compound  space group  theory  distance to the next valence band [eV]
YScNi2Sb2  Pm  r²SCAN  0.00
ordered Mg0.5Cd0.5S  I-42d  r²SCAN  0.00
K3ErSb2O6  P-3m1  r²SCAN  0.57
C13H14N4O3S  P-1  r²SCAN+rVV10  0.00
Ba2YInO5  Cmc21  r²SCAN  0.00
Rb2Bi2(SeO3)3F2  Cm  r²SCAN  0.31
Na2CuAuF8  P-1  r²SCAN  0.11
NaSrMg2F7  Imma  r²SCAN  0.00
BaGa4O7  C2/c  r²SCAN  0.59
CaSbO2I  Cmcm  r²SCAN  0.75
BaMgH3F  Cmcm  r²SCAN  1.67
ordered Sc0.25Al0.75N  Cm  r²SCAN  0.08